Calculated properties

Calculations on Cu2GeTe2 [C2/c] with r²SCAN+rVV10 yield a ΔHf of 0.04 eV/atom.
With Boltzmann transport at a constant relaxation time (r²SCAN's bands fitted to HSE06's, with spin-orbit coupling), we obtain for ZrFeTe [F-43m] (temperature: 600, bands: hse06, doping: 21) an n-type Seebeck coefficient S (CRTA, n = 10²¹ cm⁻³, T = 600 K) of -204 μV K⁻¹, a conductivity effective mass m*c at 600 K for an electron concentration of 10²¹ cm⁻³ of 1.30 mₑ, a Nv*K* at 600 K for an electron density of 10²¹ cm⁻³ of 7.5, a doping-optimized n-type power factor at 600 K for a 10 fs scattering time of 90.6 μW/(cm K²), an n-type PF_max (best axis, 600 K, τ = 10 fs) of 90.6 μW/(cm K²) and a thermoelectric power factor (PF) anisotropy ratio, best/worst axis, with electron doping optimized for the best axis (T = 600 K) of 1.0.
Calculations on HfP2Se6 [Fdd2] with r²SCAN+rVV10 yield a ΔE_hull of 0.0 meV atom⁻¹, an E_coh of 3.90 eV/atom, a mass density of 4.54 g/cc and an energy of formation including the spin-orbit interaction of -0.570 eV/atom.
With r2SCAN meta-GGA, we obtain for ZnAg5Mg6 [P2/m] an atomic volume of 17.9 Å3/atom.